Computed values

Compound & Symmetry & Theory & Remark & Result \\
\hline
Hf3TiS6Se2 & C2/m & r2SCAN+rVV10 & - & unit cell volume 534.2 Å³; number of formula units Z 2; volume per atom 22.26 Å³ \\
Au$_{16}$Cs$_{15}$ & Pmm2 & DFT (r2SCAN) & - & unit cell volume 1276 Å³; number of atoms in the cell 31 \\
Mg$_{6}$GeZnSe$_{8}$ & C2/m & MACE-MPA-0 (machine-learned potential) & - & unit cell volume 673.1 Å³; number of atoms in the cell 32; volume per atom 21.03 Å³ \\
copper(I) dicyanamide & Cmcm & rev-vdW-DF2 & - & unit cell volume (24 atoms) 321.9 Å³ \\
Zn$_{3}$ScMg & Cmcm & MACE-MPA-0 (machine-learned potential) & - & unit cell volume (20 atoms) 354.7 Å³; volume per atom 17.73 Å³ \\
CoFeSc$_{3}$Mg & I4/mmm & HISS & doubtful: the cells may be in different spin or electronic states, so their differences needn't come from the stated change & unit cell volume 426.4 Å³; number of formula units Z 4 \\
WZnCa$_{2}$O$_{6}$ & R3 & DFT (r2SCAN) & - & unit cell volume (hexagonal axes, 30 atoms) 358.4 Å³ \\
C$_{16}$H$_{4}$Br$_{4}$N$_{4}$ & P$\bar{1}$ & HSE06+D3 & - & unit cell volume (Z = 1) 398.2 Å³; volume per atom 14.22 Å³ \\